Within r2SCAN, O6 Os1 Sr1 Y1 (P-31c, #163) is found to have a sizes of spin moments (with spin-orbit coupling, Os) of 0.41 μB and a net spin moment (with spin-orbit coupling) of 0.93 μB per formula unit. Within r2SCAN+rVV10, Ce2 Cl1 I1 P1 (P3m1, #156) is found to have a sizes of spin moments (with spin-orbit coupling, Ce) of 0.98 μB. NbCo4Pt (F-43m) was studied in r2SCAN, where its sizes of spin moments (with spin-orbit coupling, Nb) equals 0.53 μB, its sizes of spin moments (with spin-orbit coupling, Co) equals 1.88 μB and its net spin moment (with spin-orbit coupling) equals 6.48 μB per formula unit. Within r2SCAN, Cu3 F12 Sb1 (Im-3m, #229) is found to have a sizes of spin moments (with spin-orbit coupling, Cu) of 0.87 μB. O24 P6 Pb1 Ta3 (R3, #146) was studied in r2SCAN, where its sizes of spin moments (with spin-orbit coupling, Pb) equals 0.20 μB and its net spin moment (with spin-orbit coupling) equals 1.00 μB per formula unit. NiPt5As (P4/mmm) was studied in r2SCAN, where its sizes of spin moments (with spin-orbit coupling, Ni) equals 1.18 μB. Am1 Cs2 F6 (P-3m1, #164) was studied in r2SCAN, where its sizes of spin moments (with spin-orbit coupling, Am) equals 4.30 μB and its net spin moment (with spin-orbit coupling) equals 4.84 μB per formula unit. Am1 O7 Ta2 (C2/m, #12) was studied in r2SCAN, where its sizes of spin moments (with spin-orbit coupling, Am) equals 4.62 μB and its net spin moment (with spin-orbit coupling) equals 4.83 μB per formula unit. Cr5 Se4 Te4 (C2/m, #12) was studied in r2SCAN, where its sizes of spin moments (with spin-orbit coupling, Te) equals 0.21 μB, its sizes of spin moments (with spin-orbit coupling, Se) equals 0.16 μB and its net spin moment (with spin-orbit coupling) equals 14.44 μB per formula unit. Within r2SCAN, Ta4CoC2 (Cmcm) is found to have a sizes of spin moments (with spin-orbit coupling, Co) of 1.06 μB. Mn2Pd8Pt (C2/m) was studied in r2SCAN, where its sizes of spin moments (with spin-orbit coupling, Mn) equals 4.13 μB. Br5 Mn1 Np1 (C2/c, #15) was studied in r2SCAN+U, where its sizes of spin moments (with spin-orbit coupling, Mn) equals 4.45 μB, its sizes of spin moments (with spin-orbit coupling, Np) equals 3.67 μB and its net spin moment (with spin-orbit coupling) equals 8.88 μB per formula unit. F5 O1 Tl2 U1 (I4mm, #107) was studied in r2SCAN+rVV10, where its sizes of spin moments (with spin-orbit coupling, U) equals 0.72 μB. Within r2SCAN, Cr1 Ir6 Ni5 (C2/m, #12) is found to have a sizes of spin moments (with spin-orbit coupling, Cr) of 1.95 μB, a sizes of spin moments (with spin-orbit coupling, Ir) of 0.18 μB and a net spin moment (with spin-orbit coupling) of 0.23 μB per formula unit. F8 Hg1 Li2 Rb3 (P-3m1, #164) was studied in r2SCAN, where its sizes of spin moments (with spin-orbit coupling, Hg) equals 0.22 μB and its net spin moment (with spin-orbit coupling) equals 0.98 μB per formula unit. Fe2 P1 Sn1 (Pmmn, #59) was studied in r2SCAN, where its sizes of spin moments (with spin-orbit coupling, Fe) equals 2.06 μB. Cr2 O8 Sb1 Zr1 (Cmmm, #65) was studied in r2SCAN+U, where its sizes of spin moments (with spin-orbit coupling, Cr) equals 2.21 μB and its net spin moment (with spin-orbit coupling) equals 5.00 μB per formula unit. Pt2 Ta5 V1 (P-4m2, #115) was studied in r2SCAN, where its sizes of spin moments (with spin-orbit coupling, V) equals 1.11 μB and its net spin moment (with spin-orbit coupling) equals 1.02 μB per formula unit. Within r2SCAN+U, Br6 Cs3 Np1 (P2_1/c, #14) is found to have a sizes of spin moments (with spin-orbit coupling, Np) of 3.65 μB and a net spin moment (with spin-orbit coupling) of 3.88 μB per formula unit. C3 Sn3 V4 Zr2 (C2/c, #15) was studied in r2SCAN, where its sizes of spin moments (with spin-orbit coupling, V) equals 0.75 μB. Cl8 Cs1 In1 Pu2 (P2/m, #10) was studied in r2SCAN+U, where its sizes of spin moments (with spin-orbit coupling, Pu) equals 4.53 μB. Within r2SCAN, Fe2 Re3 (P4_132, #213) is found to have a sizes of spin moments (with spin-orbit coupling, Fe) of 2.23 μB and a net spin moment (with spin-orbit coupling) of 3.89 μB per formula unit. Within r2SCAN+U+rVV10, Fr4CoO3 (P-1) is found to have a sizes of spin moments (with spin-orbit coupling, Co) of 2.34 μB and a sizes of spin moments (with spin-orbit coupling, O) of 0.12 μB. Within r2SCAN, Nb6WFe (I4/mmm) is found to have a sizes of spin moments (with spin-orbit coupling, Fe) of 2.27 μB. O10 Pu1 Ta3 (Fddd, #70) was studied in r2SCAN+U, where its sizes of spin moments (with spin-orbit coupling, Pu) equals 2.43 μB and its net spin moment (with spin-orbit coupling) equals 2.91 μB per formula unit. Ba1 Cl6 Cs1 Pu1 (P-31c, #163) was studied in r2SCAN+U, where its sizes of spin moments (with spin-orbit coupling, Pu) equals 4.56 μB and its net spin moment (with spin-orbit coupling) equals 4.86 μB per formula unit. Within r2SCAN, Rb2U3TcO12 (R-3m) is found to have a sizes of spin moments (with spin-orbit coupling, Tc) of 1.57 μB and a net spin moment (with spin-orbit coupling) of 2.96 μB per formula unit. Within r2SCAN, Co4 Ta1 Ti3 (R-3m, #166) is found to have a sizes of spin moments (with spin-orbit coupling, Co) of 1.44 μB and a net spin moment (with spin-orbit coupling) of 4.57 μB per formula unit. Within r2SCAN, CmMnPO (P4/nmm, #129) is found to have a sizes of spin moments (with spin-orbit coupling, Cm) of 6.14 μB and a sizes of spin moments (with spin-orbit coupling, Mn) of 3.61 μB. W3Cr13 (Amm2) was studied in r2SCAN, where its sizes of spin moments (with spin-orbit coupling, W) equals 0.73 μB and its net spin moment (with spin-orbit coupling) equals 0.14 μB per formula unit. Within r2SCAN, B1 Co1 Hf1 Ru2 (P4/mmm, #123) is found to have a sizes of spin moments (with spin-orbit coupling, Co) of 1.23 μB. Cs3AcU2Te6 (C2/m) was studied in r2SCAN+rVV10, where its sizes of spin moments (with spin-orbit coupling, U) equals 2.68 μB and its net spin moment (with spin-orbit coupling) equals 5.79 μB per formula unit.